Simulation summary

Task: estimate the r2SCAN result for Li₂PbO₃ (lithium metaplumbate) (C2/c, no. 15).
Answer: computed smallest direct gap 1.738 eV

Task: estimate the r2SCAN+D4+SOC result for As1 Ba4 P11 (P1, no. 1).
Answer: computed smallest direct gap 1.706 eV

Q: What does LDA give for Cd2 Hf1 O4 (C2/m, no. 12) (+0.75% (001) biaxial strain)?
A: The computed smallest direct gap is 1.884 eV.

Q: What does HLE17 give for Sr3HgSb2O9 (P-3m1)?
A: The computed smallest direct gap is 0.568 eV.

Task: estimate the HISS result for a (100) film of InP (about 14 Å thick, with As for the outermost P).
Answer: computed smallest direct gap 1.878 eV

Task: estimate the DD-RSH-CAM+SOC result for Ba3 O6 Pb2 Sr1 (P-3m1, no. 164).
Answer: computed smallest direct gap 4.469 eV

Task: estimate the HSE06 result for CaBeF4 (I41/a) (+5.4% shear strain between [110] and [001]).
Answer: computed smallest direct gap 10.35 eV, energy relative to the unstrained cell 4.192 meV/atom and shear stress 2.255 GPa

Task: estimate the PBEsol result for AgAlSnS4 (C2).
Answer: computed smallest direct gap 0.795 eV

Q: What does HSE06 give for Al2 In3 P2 Sb3 (R3m, no. 160) (cell parameters taken from In₃Ga₂P₂Sb₃)?
A: The computed smallest direct gap is 0.291 eV.

Task: estimate the HSE06+D3(BJ) result for monoclinic tetrathiafulvalene (C₆H₄S₄) (under 1 GPa).
Answer: computed smallest direct gap 2.039 eV and hole mass (harmonic mean over directions) 1.783 m_e

Q: What does DD-r2SCANH give for Cs2PtI2Br2 (Pmm2)?
A: The computed smallest direct gap is 4.335 eV.

Q: What does rSCAN give for Ag1 As2 In3 S2 (P-4m2, no. 115) (under 1.5 GPa)?
A: The computed smallest direct gap is 0.227 eV.

Q: What does HISS give for Ag1 In1 O4 Zn2 (I-42m, no. 121)?
A: The computed smallest direct gap is 2.054 eV.

Task: estimate the PBEsol0+SOC result for Hg1 Se1 Te1 Zn1 (P3m1, no. 156) (remark: doubtful: the cell isn't fully relaxed).
Answer: computed smallest direct gap 0.475 eV

Task: estimate the SOGGA result for CdHgZn2Te4 (R3m).
Answer: computed smallest direct gap 0.281 eV

Task: estimate the HSE06+D3(BJ) result for PF₃ (phosphorus trifluoride) (P6₃, no. 173) (under 2 GPa).
Answer: computed smallest direct gap 7.522 eV